NiAs-type PtBi was studied in r2SCAN, where its ρ equals 14.58 g/cm3, its signed distance to the hull of all other phases (positive above) equals -54 meV per atom, its cohesive energy per atom equals 4.26 eV per atom and its total DOS at the Fermi energy equals 0.44 per eV per atom.
Within r2SCAN+rVV10, AlC₂O₃ (space group C2/m) is found to have a ρ of 2.51 g/cm3, a signed distance to the hull of all other phases (positive above) of 380 meV per atom and a cohesive energy per atom of 6.16 eV per atom.
Li₄Mg₂ON₂ (space group P3m1) was studied in r2SCAN+rVV10, where its ρ equals 2.28 g/cm3, its signed distance to the hull of all other phases (positive above) equals 85 meV per atom and its cohesive energy per atom equals 3.63 eV per atom.
Cs₂CuFeBr₆ (space group I4/mmm) was studied in r2SCAN+rVV10, where its ρ equals 4.99 g/cm3, its signed distance to the hull of all other phases (positive above) equals 20 meV per atom and its cohesive energy per atom equals 3.16 eV per atom.
rock-salt TlBr (space group Fm-3m) was studied in vdW-DF-cx, where its ρ equals 6.59 g/cm3 and its signed distance to the hull of all other phases (positive above) equals 23 meV per atom. Experimentally, TlBr (Pm-3m) has a density of 7.462 g/cm³.
Within r2SCAN+U, FeNbI₆ (space group P3̄1m) is found to have a ρ of 4.79 g/cm3 and a signed distance to the hull of all other phases (positive above) of 29 meV per atom.
Within r2SCAN+U, Fe₄SiO₅(PO₄)F (space group I4̄m2) is found to have a ρ of 3.98 g/cm3 and a signed distance to the hull of all other phases (positive above) of 33 meV per atom.
Within r2SCAN, CuSbS2 (space group C2/c) (no spin) is found to have a ρ of 4.80 g/cm3 and a cohesive energy per atom of 3.38 eV per atom. When CuSbS2 (orthorhombic, Pnma) is measured, the density is 4.98 g/cm³.
Within r2SCAN+rVV10, Zr₄P₃Te₂ (space group P3̄m1) is found to have a ρ of 5.96 g/cm3, a signed distance to the hull of all other phases (positive above) of 20 meV per atom, a cohesive energy per atom of 5.79 eV per atom and a total DOS at the Fermi energy of 0.41 per eV per atom.
Within r2SCAN+rVV10, LiZr2Pt3As3 (space group Imm2) is found to have a ρ of 9.78 g/cm3, a cohesive energy per atom of 5.52 eV per atom and a total DOS at the Fermi energy of 0.002 per eV per atom.
Within r2SCAN+rVV10, CrMoO3 (space group R-3) is found to have a ρ of 6.41 g/cm3, a signed distance to the hull of all other phases (positive above) of 36 meV per atom and a cohesive energy per atom of 5.84 eV per atom.
LiPaCu₂P₂ (space group P3̄m1) was studied in r2SCAN, where its ρ equals 7.77 g/cm3, its signed distance to the hull of all other phases (positive above) equals 57 meV per atom, its cohesive energy per atom equals 4.47 eV per atom and its total DOS at the Fermi energy equals 0.23 per eV per atom.
Within r2SCAN+rVV10, NaF₂ (space group C2/m) is found to have a ρ of 2.69 g/cm3 and a cohesive energy per atom of 2.98 eV per atom.
Within r2SCAN, NpF3 (space group P63/mmc) is found to have a ρ of 9.12 g/cm3, a signed distance to the hull of all other phases (positive above) of 72 meV per atom and a cohesive energy per atom of 5.90 eV per atom. In experiments on NpF3 (hexagonal, P-3c1), the density is 8.95 g/cm³.
Within PBE, ScVRe (space group Imma) is found to have a ρ of 9.25 g/cm3, a signed distance to the hull of all other phases (positive above) of 33 meV per atom, a cohesive energy per atom of 5.98 eV per atom and a total DOS at the Fermi energy of 1.45 per eV per atom.
Within r2SCAN, GeNb₂O₇ (space group C2) is found to have a ρ of 4.88 g/cm3, a signed distance to the hull of all other phases (positive above) of 51 meV per atom and a cohesive energy per atom of 6.18 eV per atom.